Calculated properties

UIrSi3 (I4mm); DFT-r2SCAN; reflectivity at 450 nm 50 %; reflectivity at 550 nm 50 %; reflectivity at 633 nm 50 %; reflectivity at 650 nm 51 %